DFT results

| formula | symmetry | case | theory | result |
|---|---|---|---|---|
| Al2Si2O7 | P21/c | - | r2SCAN meta-GGA | r2SCAN Boltzmann-transport lattice thermal conductivity κl along the best-conducting direction at 300 K 21.49 W m-1 K-1 |
| Hg2Ge2AsP3 | C2 | - | r2SCAN+rVV10 | r2SCAN Boltzmann-transport lattice thermal conductivity κl along the best-conducting direction at 300 K 2.06 W m-1 K-1 |
| Mg3ZnSe4 | P-43m | temperature: 300, grain: 1 | r2SCAN meta-GGA | r2SCAN Boltzmann-transport lattice thermal conductivity κl along the best-conducting direction at 300 K 16.21 W m-1 K-1; r2SCAN-BTE orientationally averaged lattice thermal conductivity at 300 K in the isotopically pure limit 17.37 W m-1 K-1; four-phonon scattering rate of heat-carrying phonons normalized to their total rate at 300 K (Boltzmann equation, r2SCAN functional) 14.9 %; phonon mean free path at 50% cumulative lattice thermal conductivity at 300 K (BTE, r2SCAN) 132.5 nm; κL along a at 300 K (BTE, r2SCAN) 16.21 W m-1 K-1; lattice thermal cond. κ_latt ∥ b (T = 300 K, r2SCAN, Boltzmann eq.) 16.21 W m-1 K-1 |
| CuZnGe3P5 | P1 | temperature: 300 | r2SCAN+rVV10 | r2SCAN Boltzmann-transport lattice thermal conductivity κl along the best-conducting direction at 300 K 36.90 W m-1 K-1; r2SCAN-BTE orientationally averaged lattice thermal conductivity at 300 K in the isotopically pure limit 38.56 W m-1 K-1; four-phonon scattering rate of heat-carrying phonons normalized to their total rate at 300 K (Boltzmann equation, r2SCAN functional) 8.6 %; phonon mean free path at 50% cumulative lattice thermal conductivity at 300 K (BTE, r2SCAN) 351.3 nm; κL along a at 300 K (BTE, r2SCAN) 35.30 W m-1 K-1; lattice thermal cond. κ_latt ∥ b (T = 300 K, r2SCAN, Boltzmann eq.) 35.34 W m-1 K-1 |
| AgKTe₃Zr | P2₁/m, monoclinic | - | r2SCAN+rVV10 | r2SCAN Boltzmann-transport lattice thermal conductivity κl along the best-conducting direction at 300 K 1.76 W m-1 K-1 |
| GeS₆Si₂ | C2/c, monoclinic | - | r2SCAN meta-GGA | r2SCAN Boltzmann-transport lattice thermal conductivity κl along the best-conducting direction at 300 K 3.41 W m-1 K-1 |
| ordered BeTe₀.₇₅Se₀.₂₅ | I4̄2m, tetragonal | temperature: 300 | r2SCAN meta-GGA | r2SCAN Boltzmann-transport lattice thermal conductivity κl along the best-conducting direction at 300 K 39.93 W m-1 K-1; r2SCAN-BTE orientationally averaged lattice thermal conductivity at 300 K in the isotopically pure limit 57.60 W m-1 K-1; four-phonon scattering rate of heat-carrying phonons normalized to their total rate at 300 K (Boltzmann equation, r2SCAN functional) 6.2 %; phonon mean free path at 50% cumulative lattice thermal conductivity at 300 K (BTE, r2SCAN) 157.3 nm; κL along a at 300 K (BTE, r2SCAN) 39.93 W m-1 K-1; lattice thermal cond. κ_latt ∥ b (T = 300 K, r2SCAN, Boltzmann eq.) 39.93 W m-1 K-1 |